We ran DFT-r2SCAN on TlTi₂(PO₄)₃ (space group R3̄c, #167) and found that its mean Bader atomic volume of thallium is 28.8 Å^3, its mean Bader atomic volume of titanium is 6.8 Å^3, its mean Bader atomic volume of phosphorus is 2.7 Å^3 and its mean Bader atomic volume of oxygen is 15.4 Å^3.
We ran r2SCAN+U on K₂CoSi₄O₁₀ (space group P1̄, #2) and found that its mean Bader atomic volume of potassium is 20.2 Å^3, its mean Bader atomic volume of cobalt is 11.4 Å^3, its mean Bader atomic volume of silicon is 2.8 Å^3 and its mean Bader atomic volume of oxygen is 17.5 Å^3.
We ran DFT-r2SCAN on Sr₄Zn₃F₁₄ (space group P6̄2m, #189) and found that its mean Bader atomic volume of strontium is 16.0 Å^3, its mean Bader atomic volume of zinc is 8.8 Å^3 and its mean Bader atomic volume of fluorine is 13.7 Å^3.
When HfCu₂ (space group I4/mmm, #139) is calculated with DFT-r2SCAN, the mean Bader atomic volume of hafnium is 14.4 Å^3 and the mean Bader atomic volume of copper is 15.1 Å^3.
We ran DFT-r2SCAN on LiSrLaS3 (space group Pnma) and found that its mean Bader atomic volume of lithium is 3.2 Å^3, its mean Bader atomic volume of strontium is 19.1 Å^3, its mean Bader atomic volume of lanthanum is 21.0 Å^3 and its mean Bader atomic volume of sulfur is 31.4 Å^3.
We ran r2SCAN+U on Sr2YMoO6 (space group P21/c) and found that its mean Bader atomic volume of strontium is 16.5 Å^3, its mean Bader atomic volume of yttrium is 12.0 Å^3, its mean Bader atomic volume of molybdenum is 9.2 Å^3 and its mean Bader atomic volume of oxygen is 14.2 Å^3.
When KTlNiF₆ (space group P3̄1c, #163) is calculated with r2SCAN+U, the mean Bader atomic volume of potassium is 20.8 Å^3, the mean Bader atomic volume of thallium is 15.7 Å^3, the mean Bader atomic volume of nickel is 8.8 Å^3 and the mean Bader atomic volume of fluorine is 16.6 Å^3.
When Y₂RuPtC (space group P4/mmm, #123) is calculated with DFT-r2SCAN, the mean Bader atomic volume of yttrium is 14.4 Å^3, the mean Bader atomic volume of ruthenium is 20.8 Å^3, the mean Bader atomic volume of platinum is 30.9 Å^3 and the mean Bader atomic volume of carbon is 12.1 Å^3.
When Y₄C₂Bi (space group Cmcm, #63) is calculated with DFT-r2SCAN, the mean Bader atomic volume of yttrium is 16.8 Å^3, the mean Bader atomic volume of carbon is 22.5 Å^3 and the mean Bader atomic volume of bismuth is 41.4 Å^3.
We ran DFT-r2SCAN on ScIr₄CuGa₂ (space group P4/mmm, #123) and found that its mean Bader atomic volume of scandium is 8.7 Å^3, its mean Bader atomic volume of iridium is 18.4 Å^3, its mean Bader atomic volume of copper is 9.7 Å^3 and its mean Bader atomic volume of gallium is 10.4 Å^3.
We ran DFT-r2SCAN on Tl2AcReO6 (space group C2/m) and found that its mean Bader atomic volume of thallium is 25.6 Å^3, its mean Bader atomic volume of actinium is 21.2 Å^3, its mean Bader atomic volume of rhenium is 8.6 Å^3 and its mean Bader atomic volume of oxygen is 13.8 Å^3.
When TaVRu₂Sb₂ (space group Pm, #6) is calculated with DFT-r2SCAN, the mean Bader atomic volume of tantalum is 15.5 Å^3, the mean Bader atomic volume of vanadium is 11.8 Å^3, the mean Bader atomic volume of ruthenium is 20.2 Å^3 and the mean Bader atomic volume of antimony is 22.5 Å^3.